When the neutral v_{As} defect (next to 3 Al and 1 In) in ordered In0.5Al0.5P0.5As0.5 [P3m1, #156] (supercell size: 36 atoms) is calculated with DFT (PBEsol), the calculated occupied-unoccupied gap is 0.000 eV.
We ran DFT-LDA on PbSnS2 [R-3m, #166] and found that its calculated occupied-unoccupied gap is 0.029 eV.
When Ni substituting for Co in CoSb3 [Im-3] (25% Ni) is calculated with DFT (PBE), the calculated occupied-unoccupied gap is 0.000 eV.
We ran PBE+D3(BJ) on BaSrBiCl [P4/mmm, #123] and found that its calculated occupied-unoccupied gap is 0.000 eV.